Computed values

1. NbSc₂KO₆ (space group R3, no. 146): r2SCAN meta-GGA cell volume V (hexagonal axes, Z = 3) 384.0 Å³, volume per atom 12.80 Å³
2. Al₅AgTi₂ (space group P2, no. 3): r2SCAN meta-GGA conventional cell volume 130.0 Å³, number of formula units Z 1
3. SnPo (space group P2₁3, no. 198): r2SCAN meta-GGA unit cell volume 2327 Å³, number of atoms in the cell 64
4. LiIn2AsTe2 (space group P-4m2): r²SCAN+rVV10 unit cell volume 370.7 Å³, number of atoms in the cell 12, volume per atom 30.89 Å³
5. TiZrS₄ (space group P2₁2₁2, no. 18): SevenNet-l3i5 (machine-learned potential) cell volume (12 atoms) 251.6 Å³
6. Bi₄Te₃ (space group R3̄m, no. 166): r²SCAN+rVV10 conventional cell volume (hexagonal axes) 1473 Å³, number of atoms in the cell 42
7. PtNi₅Co₂ (space group Immm, no. 71): r2SCAN meta-GGA unit cell volume (Z = 2) 181.4 Å³, volume per atom 11.34 Å³
8. TiVAs (space group P4/nmm): HSE06 hybrid DFT conventional cell volume 93.75 Å³, number of formula units Z 2
9. Ga₂Ni₃Sb₄ (space group P2₁/c, no. 14): r²SCAN+rVV10 unit cell volume (18 atoms) 336.1 Å³
10. BiAgSr (space group Pnma, no. 62): r²SCAN+rVV10 cell volume V 344.0 Å³, number of formula units Z 4
11. ScW2N4 (space group Pnnm): r2SCAN meta-GGA unit cell volume (Z = 2) 158.8 Å³
12. rock-salt SnSb: r2SCAN meta-GGA volume of the unit cell 231.6 Å³, number of formula units Z 4
13. antifluorite K₂S: GGA-PBE conventional cell volume 416.4 Å³, number of formula units Z 4, volume per atom 34.70 Å³
14. Mo₂S₃Se (space group P3̄m1, no. 164): GFN1-xTB (tight binding) (remark: doubtful: it relaxed to a cell whose proportions differ from the given one's by over 8%) unit cell volume (12 atoms) 221.5 Å³
15. As4S5 (space group P21/m): r²SCAN+rVV10 cell volume 454.5 Å³, number of atoms in the cell 18
16. AgTi₃ (space group Pm3̄m, no. 221): GGA-PBEsol volume of the conventional unit cell (Z = 1) 65.68 Å³, volume per atom 16.42 Å³